formula; symmetry; case; method; remark; result
HfZrMo6N8; Fmmm; -; SevenNet-0 (machine-learned potential); -; volume 10.7 Å³ per atom
ordered BaCd₀.₅Zn₀.₅OSe; P3m1; -; r²SCAN shifted to the HSE06 gap; -; "refractive index at 589 nm (across c) 2.40; refractive index at 589 nm (along c) 2.16"
IZO glass (In:Zn = 61:39); -; -; r²SCAN+rVV10; a learned potential made the glass; "harmonic heat capacity (100 K) 0.185 J/(g K); harmonic heat capacity (150 K) 0.265 J/(g K); harmonic heat capacity (200 K) 0.325 J/(g K); harmonic heat capacity (250 K) 0.367 J/(g K); harmonic heat capacity (300 K) 0.397 J/(g K); harmonic heat capacity (400 K) 0.433 J/(g K)"
eta-Ta₂N₃; -; -; r²SCAN + spin-orbit coupling; The undoped crystal's own electrons and holes change the coefficient by 10 μV/K or more up to 10²¹ per cm³ at 300 K, up to 10²¹ at 600 K and up to 10²¹ at 900 K, and the second set's often at heavier doping and lower temperature too. Those values hang on the overlap, and on giving electrons and holes the same relaxation time. r2SCAN can close a real gap. HSE06 gives these bands no gap; "undoped Seebeck coefficient (300 K) 5 μV/K; undoped Seebeck coefficient (600 K) 11 μV/K; undoped Seebeck coefficient (900 K) 17 μV/K"
Ba₃Sc₂O₅Se; P4/mmm; -; r²SCAN; -; "bulk over shear modulus 1.83; longitudinal sound speed 5.17 km/s; transverse sound speed 2.91 km/s; mean sound speed 3.24 km/s; Debye temperature 366 K; minimum lattice thermal conductivity 0.88 W/(m K)"
Ga₂CrSbO₈; Cmmm; -; r²SCAN+U; -; "mean on site force constant (Ga) 246 N/m; mean on site force constant (Cr) 401 N/m; mean on site force constant (Sb) 551 N/m; mean on site force constant (O) 245 N/m"
ScPt₂Zn; I4/mmm; -2.25% axial strain along [100] at fixed cross-section; HISS; -; "density of states within about 0.2 eV of the Fermi level 0.223 states/eV per atom; mean Fermi velocity 9.596 10⁵ m/s; energy relative to the unstrained cell 6.484 meV/atom; uniaxial stress, positive in tension -6.021 GPa"
Ca3CoScO6; R-3c; -; r²SCAN+U; -; "electronic permittivity 4.33; ionic permittivity 9.37; refractive index 2.08; birefringence 0.192; reflectance below the gap 0.123; electronic polarisability 15.9 Å³ per formula unit"